Computed values

According to DFT-r2SCAN, tetragonal RhMnNbTi in P4mm has a T_N of 1200 K, a mean-field ordering temperature of 1580 K, a paramagnetic Curie temperature θ_p of 1420 K, a magnon bandwidth of 470 meV, a largest spin-wave velocity of 39 km s⁻¹ and a velocity of the slowest spin waves of 22 km s⁻¹. According to DFT-PBEsol, rhombohedral Al6GaAs7 in R3m has a lowest Γ-point phonon frequency excluding acoustic modes (imaginary reported as negative) of 37.38 cm^-1. At the HSE06 with r2SCAN's spin-orbit shift level, WTeSe/Mo0.75W0.25Se2 bilayer shows a calculated band gap of Mo0.75W0.25Se2 of 1.78 eV and a calculated band gap of WTeSe of 1.49 eV. According to DFT-PBEsol, trigonal Ga2Sc4CN in P-3m1 has a lowest Γ-point phonon frequency excluding acoustic modes (imaginary reported as negative) of 73.81 cm^-1, a phonon contribution to the basal-plane electrical resistivity at 300 K of 62.77 uOhm cm, a c-axis electron-phonon resistivity at 300 K of 1848 uOhm cm, a λ_e-ph of 1.471 and a 300 K electron mean free path of 2.189 nm.